{"compound": "Co₂La₈Pd₃", "space_group": "C2/m", "method": "r²SCAN", "total magnetic moment per formula unit [μB]": 0.00}
{"compound": "Y3Cu4Sn4", "space_group": "Immm", "method": "r2SCAN+rVV10", "total magnetic moment per formula unit [μB]": 0.00}
{"compound": "MnAlIn", "space_group": "Imma", "method": "AM05", "remark": "not the ground state", "total magnetic moment per formula unit [μB]": 1.94}
{"compound": "Pd₄SnU", "space_group": "F4̄3m", "method": "GGA-PBEsol", "remark": "doubtful; another spin order may be lower", "total magnetic moment per formula unit [μB]": 1.95}